## Ti2FeCoRh2Al2 in P-4m2
DFT (r2SCAN) results
Bader volume averaged over Ti sites: 9.0 Å3
Bader volume averaged over Fe sites: 15.4 Å3
Bader volume averaged over Co sites: 15.3 Å3
Bader volume averaged over Rh sites: 22.1 Å3
Bader volume averaged over Al sites: 6.2 Å3

## Pt2ZrIn in Pmmn
DFT (r2SCAN) results
Bader volume averaged over Pt sites: 21.5 Å3
Bader volume averaged over Zr sites: 12.8 Å3
Bader volume averaged over In sites: 15.7 Å3

## rhombohedral Sr2La3CoFe4O15 in R3m, No. 160
r2SCAN+U results
Bader volume averaged over Sr sites: 15.2 Å3
Bader volume averaged over La sites: 17.5 Å3
Bader volume averaged over Co sites: 6.9 Å3
Bader volume averaged over Fe sites: 6.7 Å3
Bader volume averaged over O sites: 11.5 Å3

## orthorhombic ScCoIn2 in Cmcm, No. 63
DFT (r2SCAN) results
Bader volume averaged over Sc sites: 12.4 Å3
Bader volume averaged over Co sites: 17.6 Å3
Bader volume averaged over In sites: 23.2 Å3

## orthorhombic Li2MnP4O12 in Pnma, No. 62
r2SCAN+U results
Bader volume averaged over Li sites: 3.5 Å3
Bader volume averaged over Mn sites: 10.1 Å3
Bader volume averaged over P sites: 2.9 Å3
Bader volume averaged over O sites: 16.1 Å3

## Rb6InBi3 in P21/m
r2SCAN+rVV10 results
Bader volume averaged over Rb sites: 33.2 Å3
Bader volume averaged over In sites: 35.1 Å3
Bader volume averaged over Bi sites: 66.6 Å3

## Ba6Sb2AsI3 in C2/m
r2SCAN+rVV10 results
Bader volume averaged over Ba sites: 31.2 Å3
Bader volume averaged over Sb sites: 59.0 Å3
Bader volume averaged over As sites: 49.5 Å3
Bader volume averaged over I sites: 57.4 Å3

## orthorhombic La6CuGa5 in Cmmm, No. 65
DFT (r2SCAN) results
Bader volume averaged over La sites: 24.8 Å3
Bader volume averaged over Cu sites: 24.7 Å3
Bader volume averaged over Ga sites: 29.2 Å3